Computed values

Task: estimate the SevenNet-l3i5 (machine-learned potential) result for tetragonal RbLaHf2O6 in P4/mmm.
Answer: unit cell volume 142.0 Å³, number of atoms in the cell 10 and volume per atom 14.20 Å³

Q: What does r2SCAN give for orthorhombic K3SrNb2Mo2O12 in Fdd2?
A: The unit cell volume (Z = 8) is 2005 Å³.

Task: estimate the r²SCAN+rVV10 result for O1-NiO2.
Answer: unit cell volume (Z = 1) 28.72 Å³

Task: estimate the r2SCAN result for orthorhombic BaSrSb2O4Cl2 in Amm2.
Answer: unit cell volume 400.3 Å³ and number of atoms in the cell 20

Task: estimate the PBEsol result for tetragonal Sr2Pt3ZnSb4 in P-4m2.
Answer: unit cell volume 230.9 Å³ and number of formula units Z 1

Task: estimate the PBEsol result for tetragonal Sn2GeSiO8 in I-4.
Answer: unit cell volume 242.1 Å³, number of atoms in the cell 24 and volume per atom 10.09 Å³

Q: What does r²SCAN+rVV10 give for monoclinic In4SeCl2 in Cc?
A: The unit cell volume is 769.2 Å³ and the number of atoms in the cell is 28.

Q: What does PET-OMat-S (machine-learned potential) give for La4Ir3Cu in Pmm2?
A: The unit cell volume is 195.6 Å³, the number of formula units Z is 1 and the volume per atom is 24.45 Å³.

Q: What does PBE give for SiSn in Pmma?
A: The unit cell volume is 110.8 Å³ and the number of atoms in the cell is 4.

Q: What does PET-OMAD-S (machine-learned potential) give for tetragonal Hg3S2Te in I-4m2?
A: The unit cell volume (12 atoms) is 338.8 Å³ and the volume per atom is 28.24 Å³.

Task: estimate the r²SCAN+rVV10 result for monoclinic Cs2Ag2ZnAs2 in C2/m.
Answer: unit cell volume 514.8 Å³, number of formula units Z 2 and volume per atom 36.77 Å³

Q: What does PBEsol give for C14 ZrOs2?
A: The unit cell volume (12 atoms) is 197.8 Å³.

Task: estimate the r²SCAN+rVV10 result for CrInSe3 in Cmc21.
Answer: unit cell volume 476.4 Å³ and number of atoms in the cell 20

Task: estimate the r2SCAN result for rocksalt ZrC in Fm-3m.
Answer: unit cell volume 104.6 Å³ and number of formula units Z 4

Q: What does r2SCAN give for WO2 in P21/c?
A: The unit cell volume (Z = 4) is 120.3 Å³.

Task: estimate the rev-vdW-DF2 result for tetragonal Y2AlGaO4S2 in I4mm.
Answer: unit cell volume 301.4 Å³ and number of formula units Z 2